First-principles data

BaScIn₂ intermetallic in P4/mmm, tetragonal / r²SCAN / hull distance: 62 meV atom⁻¹ / cohesive energy Ec: 3.22 eV/atom / density of states at the Fermi level: 0.74 per eV per atom / γ_band: 6.96 mJ/(mol K²) / ρ_calc: 5.83 g/cm³
Ti₄C₂SbP in P6̄m2, hexagonal / r²SCAN / hull distance: 43 meV atom⁻¹ / cohesive energy Ec: 5.94 eV/atom / density of states at the Fermi level: 0.55 per eV per atom / γ_band: 10.40 mJ/(mol K²) / ρ_calc: 5.57 g/cm³ / spin-orbit-corrected formation energy per atom: -0.954 eV/atom
amorphous Si46B33H21 at 2.183 g/cm³ / r²SCAN+rVV10 (remark: a learned potential made the glass) / lattice vibrational entropy at 300 K: 1.54 k_B per atom / energy of zero-point motion: 120 meV atom⁻¹
BaLa5Zn6 in Cmmm / r²SCAN / hull distance: 41 meV atom⁻¹ / cohesive energy Ec: 2.82 eV/atom / density of states at the Fermi level: 0.88 per eV per atom / γ_band: 25.0 mJ/(mol K²) / ρ_calc: 6.19 g/cm³
Nb₆Re intermetallic in R3̄, rhombohedral / PBEsol+DMFT / linear specific heat coefficient γ: 16.716 mJ/(mol K²)
Pt₉Cu₂Ag intermetallic in P4/mmm, tetragonal / r²SCAN / hull distance: 23 meV atom⁻¹ / cohesive energy Ec: 5.24 eV/atom / density of states at the Fermi level: 0.76 per eV per atom / γ_band: 21.6 mJ/(mol K²) / ρ_calc: 18.59 g/cm³ / spin-orbit-corrected formation energy per atom: -0.072 eV/atom
Hg₂As₃Br in C2/c, monoclinic / r²SCAN+rVV10 / vibrational entropy S_vib at T = 50 K: 58.8 J/(mol K) / vibrational entropy S_vib at T = 100 K: 123.0 J/(mol K) / vibrational entropy S_vib at T = 200 K: 210.6 J/(mol K) / vibrational entropy S_vib at T = 298 K: 266.4 J/(mol K) / vibrational entropy S_vib at T = 600 K: 369.0 J/(mol K) / vibrational entropy S_vib at T = 1000 K: 444.6 J/(mol K)
MgGa₂GeN₄ in I4̄2m, tetragonal / r²SCAN / constant-volume heat capacity at 50 K: 12.0 J/(mol K) / constant-volume heat capacity at 100 K: 45.6 J/(mol K) / constant-volume heat capacity at 200 K: 100.8 J/(mol K) / constant-volume heat capacity at 298 K: 137.6 J/(mol K) / constant-volume heat capacity at 600 K: 179.2 J/(mol K) / constant-volume heat capacity at 1000 K: 192.0 J/(mol K)